Computed values

With r2SCAN+rVV10, we obtain for Ba11Ca7B12N24 (C2/m) a volume of the unit cell (Z = 2) of 1800 Å³.
With PBE, we obtain for the neodymium cobalt boride Nd3Co11B4 (#191) a cell volume of 221.4 Å³, a number of formula units Z of 1 and a volume per atom of 12.30 Å³.
Calculations on Fe2Ga3Al3 (P2/m) with PET-OMat-S (machine-learned potential) yield a cell volume of 254.1 Å³, a number of formula units Z of 2 and a volume per atom of 15.88 Å³.
With HSE06+D3(BJ), we obtain for NbO2 (niobium(IV) oxide) (#194) a volume of the unit cell (Z = 4) of 141.5 Å³.
With MACE-MPA-0 (machine-learned potential), we obtain for B3 aluminium antimonide a cell volume V (Z = 4) of 239.3 Å³ and a volume per atom of 29.91 Å³.
With r²SCAN, we obtain for MgTe (P42/mnm) a unit cell volume (Z = 4) of 281.8 Å³ and a volume per atom of 35.23 Å³.
Calculations on the barium indium oxide BaIn2O4 (#182) with MACE-MPA-0 (machine-learned potential) yield a conventional cell volume (Z = 2) of 282.4 Å³.
With r²SCAN, we obtain for the scandium indium aluminum nitride Sc3InAl2N6 (#8) a cell volume V of 316.1 Å³ and a number of formula units Z of 2.
Calculations on Na2Nb2O3Te3 (R3m) with MACE-MPA-0 (machine-learned potential) yield a cell volume (hexagonal axes, Z = 3) of 646.5 Å³ and a volume per atom of 21.55 Å³.
With PET-MAD-S 1.6 (machine-learned potential), we obtain for intermetallic TiPd4 (#87) a unit cell volume of 149.9 Å³ and a number of formula units Z of 2.
Calculations on the strontium calcium titanium oxide SrCaTi2O6 (#63) with rigid-ion Morse (force field) yield a volume of the conventional unit cell (40 atoms) of 467.6 Å³.
Calculations on intermetallic TaNb5 (#65) with PET-OMat-S (machine-learned potential) yield a volume of the conventional unit cell (Z = 2) of 219.6 Å³.
Calculations on intermetallic MnPt4Ni5 (#83) with SevenNet-0 (machine-learned potential) yield a unit cell volume of 129.7 Å³ and a number of atoms in the cell of 10.
With r²SCAN, we obtain for CaAuGaAl (Amm2) a unit cell volume (16 atoms) of 315.5 Å³.
With mBEEF, we obtain for B2 C1 S1 (#122) a unit cell volume (Z = 4) of 139.4 Å³.
Calculations on intermetallic Ca2MgPd2 (#71) with SevenNet-0 (machine-learned potential) yield a unit-cell volume of 230.5 Å³, a number of formula units Z of 2 and a volume per atom of 23.05 Å³.
Calculations on In3GaAs4 (R3m) with PBE yield a unit-cell volume (hexagonal axes) of 676.6 Å³ and a number of formula units Z of 3.
Calculations on cubic BZO with rigid-ion Morse (force field) yield a cell volume V (Z = 1) of 73.89 Å³.
Calculations on rhombohedral C60 polymer (carbon) with HSE06+D3 yield a unit cell volume (hexagonal axes, 180 atoms) of 1771 Å³.
With r²SCAN, we obtain for intermetallic LaPdPtIn (#164) a unit-cell volume (Z = 2) of 176.7 Å³.
Calculations on V2O5 (vanadia) (#129) with r²SCAN yield a unit cell volume of 179.5 Å³, a number of formula units Z of 2 and a volume per atom of 12.82 Å³.
Calculations on AuSb2GaTe5 (P3m1) with rVV10 yield a unit cell volume of 272.5 Å³ and a number of formula units Z of 1.
With r²SCAN, we obtain for intermetallic LiRh2In (#225) a conventional cell volume (Z = 4) of 235.9 Å³.
Calculations on OsN3O3Br (P63mc) with rVV10 yield a unit cell volume of 301.0 Å³ and a number of formula units Z of 2.
With SevenNet-l3i5 (machine-learned potential), we obtain for B4 N1 P3 (#186) a volume of the unit cell of 164.6 Å³, a number of formula units Z of 2 and a volume per atom of 10.29 Å³.
Calculations on Ni5Ga2Al3 (P4/mmm) with PBE yield a unit-cell volume of 122.4 Å³ and a number of formula units Z of 1.
Calculations on Br4 Cl1 Nb1 Rb2 Se1 (#107) with PBEsol yield a cell volume (Z = 2) of 557.0 Å³.
Calculations on half-Heusler ScPtSb (F-43m) with LDA yield a unit cell volume of 244.5 Å³ and a number of formula units Z of 4.
Calculations on C22H18Cl2N2Pd (P-1) with r2SCAN+rVV10 yield a unit cell volume of 475.7 Å³ and a number of formula units Z of 1.
With PBE, we obtain for CaSnO3 (calcium tin oxide) (#140) a conventional cell volume of 258.5 Å³ and a number of atoms in the cell of 20.
Calculations on the magnesium copper mercury oxide Mg2CuHg3O6 (#12) with PBEsol yield a volume of the unit cell of 314.2 Å³, a number of atoms in the cell of 24 and a volume per atom of 13.09 Å³.
Calculations on intermetallic TiRe2Al (#225) with r²SCAN yield a unit cell volume (Z = 4) of 232.8 Å³ and a volume per atom of 14.55 Å³.